monoclinic WSnF₅ (C2/c, no. 15) by r2SCAN+U (remark: has imaginary modes; without LO-TO splitting) => maximum zone-center phonon frequency (no LO-TO splitting) 575 cm^-1
ThCr2Ge2 (I4/mmm) by r2SCAN => bulk elastic modulus 108 GPa
orthorhombic AlGa₄P₄As (Imm2, no. 44), +1.6% biaxial strain parallel to (010), zero out-of-plane strain by PBEsol (remark: doubtful) => average ε_∞ 10.90, directionally averaged long-wavelength refractive index 3.301
Ni3CuN (Pm-3m) by r2SCAN (remark: metallic, and in good metals electrons carry most of the heat) => bulk-to-shear modulus ratio 2.71, longitudinal wave speed c_L 6.28 km/s, transverse elastic wave velocity v_t 3.12 km/s, mean acoustic wave velocity 3.50 km/s, T_Debye 481 K, minimum lattice contribution to the thermal conductivity 1.5 W/(m K)
beta-Mn-type Al₂Mo₃C, tungsten on the molybdenum site, on 1 of 12 sublattice sites by rev-vdW-DF2 => density of states N(E) averaged over approximately E_F ± 0.4 eV 0.668 states/eV per atom
tetragonal TaCu₂SmSr₂O₈ (P4/mmm, no. 123) by r2SCAN+U => maximum sphere-projected spin moment m_s without 4f moments 0.61 Bohr magnetons
Na2IrH5 (Pnma) by HSE06 => calculated smallest valence-to-conduction band separation at the same k-point 4.18 eV, calculated band gap including spin-orbit coupling 3.74 eV, calculated smallest direct gap including spin–orbit coupling (SOC) 3.86 eV
monoclinic C₆H₃Li₂N₃O₇ (P2₁, no. 4) by r2SCAN+rVV10 and r2SCAN => electron–LO-phonon coupling constant α_e 7.10, Fröhlich electron-phonon coupling parameter for holes 9.71, average LO phonon energy 64 meV
trigonal Pd₂Ge (P31m, no. 157), aluminum on the germanium site (site 2 of 2), on 1 of 9 sublattice sites by r2SCAN => density of states N(E) averaged over approximately E_F ± 0.4 eV 0.255 states/eV per atom
trigonal Hf₂SSe₃ (P3m1, no. 156), (0001) in-plane biaxial strain of -1% by PET-OMat-S+D3(BJ) (machine-learned potential) => atomic volume 23.2 Å³ per atom
orthorhombic Ir₂Ni (Pnma, no. 62) by r2SCAN (remark: the magnetic order is undecided) => highest magnetic moment on any atom 0.63 Bohr magnetons, magnetisation μ_0M 0.33 T, magnitude of the spin polarisation of the Fermi-level density of states 2 %, energy advantage of parallel spin alignment over the best alternative arrangement 0.0 meV per magnetic atom
monoclinic La₂O₂(CO₃) (lanthanum oxycarbonate) (C2/c, no. 15), p-type conduction by r2SCAN + spin-orbit coupling => S at carrier concentration 1e+18 cm⁻³ and T = 900 K 761 μV K⁻¹, S at carrier concentration 1e+19 cm⁻³ and T = 900 K 562 μV K⁻¹, S at carrier concentration 1e+20 cm⁻³ and T = 900 K 364 μV K⁻¹, S at carrier concentration 1e+21 cm⁻³ and T = 900 K 165 μV K⁻¹